{"compound": "Rb2Sn3Br8", "space_group": "No. 12", "method": "r2SCAN+rVV10", "energy above hull [meV/atom]": 69, "cohesive energy [eV/atom]": 3.00, "density [g/cm³]": 3.89, "formation energy with spin-orbit coupling [eV/atom]": -1.150}
{"compound": "C4H16Br3CeO4", "space_group": "No. 2", "method": "r2SCAN+rVV10", "energy above hull [meV/atom]": 118, "cohesive energy [eV/atom]": 3.92, "density [g/cm³]": 2.55}
{"compound": "Ga2MoO6", "space_group": "No. 136", "method": "r²SCAN", "energy above hull [meV/atom]": 72, "cohesive energy [eV/atom]": 5.16, "density [g/cm³]": 5.93}
{"compound": "Hf(CN2)2 (hafnium carbodiimide)", "space_group": "No. 60", "method": "r²SCAN", "energy above hull [meV/atom]": 25, "cohesive energy [eV/atom]": 6.45, "density [g/cm³]": 3.80, "formation energy with spin-orbit coupling [eV/atom]": -0.625}
{"compound": "K2NaInSb2", "space_group": "No. 64", "method": "r2SCAN+rVV10", "energy above hull [meV/atom]": 0.0, "cohesive energy [eV/atom]": 2.49, "density [g/cm³]": 3.82, "formation energy with spin-orbit coupling [eV/atom]": -0.621, "lab value": "K2NaInSb2 (phase not stated): density 3.784 g/cm³ (calculated from X-ray cell)"}
{"compound": "BaPtWO6", "space_group": "No. 149", "method": "r²SCAN", "energy above hull [meV/atom]": 109, "cohesive energy [eV/atom]": 5.65, "density [g/cm³]": 7.34, "formation energy with spin-orbit coupling [eV/atom]": -2.023}
{"compound": "InSb(P2O7)2", "space_group": "No. 33", "method": "r²SCAN", "energy above hull [meV/atom]": 0.0, "cohesive energy [eV/atom]": 5.08, "density [g/cm³]": 3.78, "formation energy with spin-orbit coupling [eV/atom]": -2.162}
{"compound": "Tl2PbPu3O12", "space_group": "C2", "method": "r²SCAN", "energy above hull [meV/atom]": 109, "cohesive energy [eV/atom]": 4.88, "density [g/cm³]": 8.41, "formation energy with spin-orbit coupling [eV/atom]": -2.105}
{"compound": "Ca2Pd3O8", "space_group": "No. 166", "method": "r²SCAN", "energy above hull [meV/atom]": 0.0, "cohesive energy [eV/atom]": 4.45, "density [g/cm³]": 5.24}
{"compound": "CsScSn2F8", "space_group": "P-1", "method": "r²SCAN", "energy above hull [meV/atom]": 46, "cohesive energy [eV/atom]": 4.64, "density [g/cm³]": 4.08, "formation energy with spin-orbit coupling [eV/atom]": -3.109}
{"compound": "DySI", "space_group": "No. 59", "method": "r2SCAN+rVV10", "remark": "4f levels left out", "energy above hull [meV/atom]": 0.0, "density [g/cm³]": 5.26, "formation energy with spin-orbit coupling [eV/atom]": -2.064, "lab value": "DySI (hexagonal): density 5.23 g/cm³ (X-ray density)"}
{"compound": "RbCdB3O6", "space_group": "No. 15", "method": "r²SCAN", "energy above hull [meV/atom]": 11, "cohesive energy [eV/atom]": 5.74, "density [g/cm³]": 3.61}
{"compound": "Ga2(SO4)(TeO3)(OH)2", "space_group": "P21/m", "method": "r2SCAN+rVV10", "energy above hull [meV/atom]": 0.0, "cohesive energy [eV/atom]": 4.38, "density [g/cm³]": 4.39, "formation energy with spin-orbit coupling [eV/atom]": -1.575}
{"compound": "Fr2AgNiF6", "space_group": "No. 139", "method": "r2SCAN+U", "energy above hull [meV/atom]": 30, "density [g/cm³]": 6.96, "formation energy with spin-orbit coupling [eV/atom]": -2.293}
{"compound": "Dy5V2O12", "space_group": "P-1", "method": "r2SCAN+U", "remark": "4f levels left out", "energy above hull [meV/atom]": 8, "density [g/cm³]": 7.63, "net moment without 4f moments [μB per formula unit]": 0.00}
{"compound": "FrNbO3", "space_group": "No. 2", "method": "r²SCAN", "energy above hull [meV/atom]": 0.0, "density [g/cm³]": 6.09, "formation energy with spin-orbit coupling [eV/atom]": -2.691}
{"compound": "NaGdOSe", "space_group": "No. 119", "method": "r²SCAN", "energy above hull [meV/atom]": 73, "cohesive energy [eV/atom]": 5.10, "density [g/cm³]": 5.36}
{"compound": "Li2TaNbO4", "space_group": "No. 187", "method": "r²SCAN", "energy above hull [meV/atom]": 0.0, "cohesive energy [eV/atom]": 6.21, "density [g/cm³]": 7.68, "formation energy with spin-orbit coupling [eV/atom]": -2.594}
{"compound": "YCrTaO6", "space_group": "No. 163", "method": "r2SCAN+U", "energy above hull [meV/atom]": 84, "density [g/cm³]": 6.35, "formation energy with spin-orbit coupling [eV/atom]": -3.048}
{"compound": "C13H17NO", "space_group": "No. 4", "method": "r2SCAN+rVV10", "energy above hull [meV/atom]": 100, "cohesive energy [eV/atom]": 4.78, "density [g/cm³]": 1.27}
{"compound": "Ag2HgGeSe2S2", "space_group": "No. 42", "method": "r2SCAN+rVV10", "energy above hull [meV/atom]": 28, "cohesive energy [eV/atom]": 3.08, "density [g/cm³]": 6.05, "formation energy with spin-orbit coupling [eV/atom]": -0.244}
{"compound": "NaPu2Cl8", "space_group": "P-1", "method": "r2SCAN+U", "energy above hull [meV/atom]": 25, "density [g/cm³]": 4.15}
{"compound": "Rb3(AsF6)Cl2", "space_group": "No. 12", "method": "r²SCAN", "energy above hull [meV/atom]": 62, "cohesive energy [eV/atom]": 3.53, "density [g/cm³]": 2.91}
{"compound": "NiGaRhO4", "space_group": "No. 91", "method": "r2SCAN+U", "energy above hull [meV/atom]": 0.0, "density [g/cm³]": 6.70}